MgIn2AlSb3Te [P1]
functional: r2SCAN+rVV10
unit-cell volume: 264.6 Å³
number of atoms in the cell: 8

tetragonal Sc₂VAsO₈ [I4̄m2]
functional: r2SCAN
conventional cell volume (Z = 2): 281.4 Å³

monoclinic Pt₄Si₃Ge [Pm]
functional: MS-B86bl
volume of the conventional unit cell: 121.8 Å³
number of atoms in the cell: 8

K4TiMn2As4 [I-42m]
functional: r2SCAN+rVV10
conventional cell volume: 590.7 Å³
number of atoms in the cell: 22
volume per atom: 26.85 Å³

hexagonal Mn₃Fe₃As₂S [P6̄2m]
functional: r2SCAN
unit cell volume: 125.6 Å³
number of atoms in the cell: 9
volume per atom: 13.96 Å³

ZrO2 [Pca21]
functional: r2SCAN
unit cell volume (Z = 4): 136.7 Å³

rhombohedral MnBi₂AlO₆ [R3]
functional: MACE-MPA-0 (machine-learned potential)
unit-cell volume (hexagonal axes, 30 atoms): 370.6 Å³
volume per atom: 12.35 Å³

orthorhombic manganese(III) metaphosphate [Pccn]
functional: r2SCAN+U
cell volume V: 667.2 Å³
number of atoms in the cell: 52
volume per atom: 12.83 Å³

In4ScBAs5N [P3m1]
functional: PET-OMat-S (machine-learned potential)
unit cell volume: 300.5 Å³
number of formula units Z: 1

hexagonal Sc₆GaAs₂ [P6̄2m]
functional: r2SCAN
cell volume: 185.8 Å³
number of atoms in the cell: 9

trigonal InGaPSb [P3m1]
functional: PET-MAD-S 1.6 (machine-learned potential)
conventional cell volume: 218.3 Å³
number of formula units Z: 2

CrVO3 [R3m]
functional: r2SCAN+U
volume of the conventional unit cell (hexagonal axes): 156.2 Å³
number of formula units Z: 3

trigonal Pb₂Cd₃SnS₆ [P3m1]
functional: optB88-vdW
unit cell volume: 284.4 Å³
number of atoms in the cell: 12
volume per atom: 23.70 Å³

monoclinic La₂NSeF [C2/m]
functional: r2SCAN+SOC
cell volume V: 442.3 Å³
number of formula units Z: 4
volume per atom: 22.12 Å³

TiSi [Cmmm]
functional: SCAN
volume of the conventional unit cell: 58.29 Å³
number of formula units Z: 2
volume per atom: 14.57 Å³

rhombohedral Bi₃As [R3m]
functional: r2SCAN+rVV10
cell volume (hexagonal axes, 12 atoms): 379.7 Å³